DFT results

Formula, Space group, Theory, Remark, Mixing energy relative to SrZn₂O₃ and BaZn₂O₃ in the Immm structure [meV per atom]
BaSrZn4O6, C2/m, hybrid DFT (HSE06), doubtful: it includes the strain energy of another functional's geometry, 8.756